First-principles data

## SrCuZn2Ga [Imm2]
r2SCAN results
Fermi-level DOS projected onto Sr 4d orbitals (per eV per Sr atom): 0.81
Fermi-level DOS projected onto Cu 3d orbitals (per eV per Cu atom): 0.097
Fermi-level DOS projected onto Zn 3d orbitals (per eV per Zn atom): 0.010
Fermi-level DOS projected onto Ga 4s orbitals (per eV per Ga atom): 0.045
Fermi-level DOS projected onto Ga 4p orbitals (per eV per Ga atom): 0.60

## CeMnH5 [Cmcm]
r2SCAN results
Fermi-level DOS projected onto Ce 5d orbitals (per eV per Ce atom): 0.032
Fermi-level DOS projected onto Ce 4f orbitals (per eV per Ce atom): 0.85
Fermi-level DOS projected onto Mn 3d orbitals (per eV per Mn atom): 0.13
Fermi-level DOS projected onto H 1s orbitals (per eV per H atom): 0.002

## Ho3Ru4Si12 [Cmce]
r2SCAN results
Fermi-level DOS projected onto Ho 5d orbitals (per eV per Ho atom): 0.29
Fermi-level DOS projected onto Ru 4d orbitals (per eV per Ru atom): 0.29
Fermi-level DOS projected onto Si 3p orbitals (per eV per Si atom): 0.10

## YAg2Zn9 [R-3m]
r2SCAN results
Fermi-level DOS projected onto Y 4d orbitals (per eV per Y atom): 0.68
Fermi-level DOS projected onto Ag 4d orbitals (per eV per Ag atom): 0.039
Fermi-level DOS projected onto Zn 3d orbitals (per eV per Zn atom): 0.006

## Sc4Pd15In [P4/mmm]
r2SCAN results
Fermi-level DOS projected onto Sc 3d orbitals (per eV per Sc atom): 0.39
Fermi-level DOS projected onto Pd 4d orbitals (per eV per Pd atom): 0.54
Fermi-level DOS projected onto In 5s orbitals (per eV per In atom): 0.16
Fermi-level DOS projected onto In 5p orbitals (per eV per In atom): 0.18

## La2Pt [Pnma]
r2SCAN results
Fermi-level DOS projected onto La 5d orbitals (per eV per La atom): 1.04
Fermi-level DOS projected onto La 4f orbitals (per eV per La atom): 0.12
Fermi-level DOS projected onto Pt 5d orbitals (per eV per Pt atom): 0.20

## La3Ni6Zn5 [Immm]
r2SCAN results
Fermi-level DOS projected onto La 5d orbitals (per eV per La atom): 0.80
Fermi-level DOS projected onto La 4f orbitals (per eV per La atom): 0.095
Fermi-level DOS projected onto Ni 3d orbitals (per eV per Ni atom): 0.53
Fermi-level DOS projected onto Zn 3d orbitals (per eV per Zn atom): 0.011

## Ag3Au4Zn4 [P-1]
r2SCAN results
Fermi-level DOS projected onto Ag 4d orbitals (per eV per Ag atom): 0.034
Fermi-level DOS projected onto Au 5d orbitals (per eV per Au atom): 0.061
Fermi-level DOS projected onto Zn 3d orbitals (per eV per Zn atom): 0.005

## La2Am [R-3m]
r2SCAN results
Fermi-level DOS projected onto La 5d orbitals (per eV per La atom): 0.79
Fermi-level DOS projected onto La 4f orbitals (per eV per La atom): 0.090
Fermi-level DOS projected onto Am 6d orbitals (per eV per Am atom): 0.54
Fermi-level DOS projected onto Am 5f orbitals (per eV per Am atom): 0.30

## Ca2N2F [C2/c]
r2SCAN results
Fermi-level DOS projected onto Ca 3d orbitals (per eV per Ca atom): 0.13
Fermi-level DOS projected onto N 2p orbitals (per eV per N atom): 0.43
Fermi-level DOS projected onto F 2p orbitals (per eV per F atom): 0.007

## SrNiHfS3 [P21/m]
r2SCAN results
Fermi-level DOS projected onto Sr 4d orbitals (per eV per Sr atom): 0.057
Fermi-level DOS projected onto Ni 3d orbitals (per eV per Ni atom): 0.38
Fermi-level DOS projected onto Hf 5d orbitals (per eV per Hf atom): 0.21
Fermi-level DOS projected onto S 3p orbitals (per eV per S atom): 0.056

## La6Ge3TeS2 [C2/m]
r2SCAN+rVV10 results
Fermi-level DOS projected onto S 3p orbitals (per eV per S atom): 0.037

## Ba2PtInO6 [R-3m]
r2SCAN results
Fermi-level DOS projected onto Ba 5d orbitals (per eV per Ba atom): 0.074
Fermi-level DOS projected onto Pt 5d orbitals (per eV per Pt atom): 1.73
Fermi-level DOS projected onto In 5s orbitals (per eV per In atom): 0.002
Fermi-level DOS projected onto In 5p orbitals (per eV per In atom): 0.047
Fermi-level DOS projected onto O 2p orbitals (per eV per O atom): 0.46

## CaPd2Zn2 [I4/mmm]
r2SCAN results
Fermi-level DOS projected onto Ca 3d orbitals (per eV per Ca atom): 0.46
Fermi-level DOS projected onto Pd 4d orbitals (per eV per Pd atom): 0.16
Fermi-level DOS projected onto Zn 3d orbitals (per eV per Zn atom): 0.009

## Cu6TiVSe8 [P-4m2]
r2SCAN results
Fermi-level DOS projected onto Cu 3d orbitals (per eV per Cu atom): 0.58
Fermi-level DOS projected onto Ti 3d orbitals (per eV per Ti atom): 0.47
Fermi-level DOS projected onto V 3d orbitals (per eV per V atom): 0.33
Fermi-level DOS projected onto Se 4p orbitals (per eV per Se atom): 0.57

## Pt4Zn7Ga [P-1]
r2SCAN results
Fermi-level DOS projected onto Pt 5d orbitals (per eV per Pt atom): 0.20
Fermi-level DOS projected onto Zn 3d orbitals (per eV per Zn atom): 0.008
Fermi-level DOS projected onto Ga 4s orbitals (per eV per Ga atom): 0.052
Fermi-level DOS projected onto Ga 4p orbitals (per eV per Ga atom): 0.42